Computed values

r2SCAN+U gives Ba2NiO6U in No. 225 a ΔHf of -2.94 eV/atom.